According to HSE06 with spin–orbit coupling, negative charge carriers (e⁻) in ordered W0.875Mo0.125Se2 (P-6m2, #187) has a thermoelectric power at room temperature and a carrier density of 1e+18 cm⁻³ of -565 μV K⁻¹, a thermoelectric power at room temperature and a carrier density of 1e+19 cm⁻³ of -368 μV K⁻¹, a thermoelectric power at room temperature and a carrier density of 1e+20 cm⁻³ of -183 μV K⁻¹ and a thermoelectric power at room temperature and a carrier density of 1e+21 cm⁻³ of -58 μV K⁻¹.